Calculated properties

Q: What does optB88-vdW give for SrPd2GeP (space group I4mm, #107)?
A: The conventional cell volume is 194.7 Å³ and the number of formula units Z is 2.

Task: estimate the MACE-MPA-0 (machine-learned potential) result for TiNbVW (space group F-43m).
Answer: conventional cell volume 255.9 Å³ and number of atoms in the cell 16

Q: What does PET-OMat-S (machine-learned potential) give for AuAg6 (space group R-3, #148)?
A: The conventional cell volume (hexagonal axes) is 375.0 Å³, the number of atoms in the cell is 21 and the volume per atom is 17.86 Å³.

Task: estimate the r2SCAN meta-GGA result for Ge2ZrNbO6 (space group Amm2, #38).
Answer: conventional cell volume (Z = 2) 275.5 Å³

Task: estimate the r2SCAN+rVV10 result for KLiBe2F6 (space group I-42d, #122).
Answer: conventional cell volume (160 atoms) 1984 Å³

Task: estimate the DFT (PBE) result for GaAl2N3 (space group Pm, #6).
Answer: conventional cell volume 132.2 Å³ and number of formula units Z 2

Task: estimate the r2SCAN meta-GGA result for Ba4Al6O12S (space group I-43m).
Answer: conventional cell volume 859.3 Å³ and number of formula units Z 2

Task: estimate the r2SCAN+U result for SrCaCr(PO4)2 (space group P-1, #2).
Answer: conventional cell volume 329.2 Å³, number of atoms in the cell 26 and volume per atom 12.66 Å³

Q: What does r2SCAN meta-GGA give for ZrMnFeIr5 (space group P4/mmm, #123)?
A: The conventional cell volume (Z = 1) is 116.0 Å³.

Q: What does r2SCAN meta-GGA give for NiIrCu2 (space group P4mm)?
A: The conventional cell volume is 48.32 Å³ and the number of atoms in the cell is 4.

Task: estimate the r2SCAN+U+rVV10 result for zinc-blende CoO.
Answer: conventional cell volume (8 atoms) 93.92 Å³

Q: What does HSE06+D3 give for BiSeCl (space group P2_1/m, #11)?
A: The conventional cell volume is 184.2 Å³ and the number of atoms in the cell is 6.

Q: What does SevenNet-l3i5 (machine-learned potential) give for MgCrO4 (space group Cmcm)?
A: The conventional cell volume is 305.9 Å³ and the number of atoms in the cell is 24.

Q: What does r2SCAN+rVV10 give for CsCu2BrCl2 (space group P2_1/m, #11)?
A: The conventional cell volume (12 atoms) is 305.6 Å³ and the volume per atom is 25.47 Å³.

Q: What does r2SCAN meta-GGA give for Rb2Ba3Mo3Re2O20 (space group I-4, #82)?
A: The conventional cell volume (Z = 2) is 1067 Å³.

Q: What does r2SCAN meta-GGA give for Tl2SnFCl5 (space group I4mm, #107)?
A: The conventional cell volume is 482.1 Å³ and the number of atoms in the cell is 18.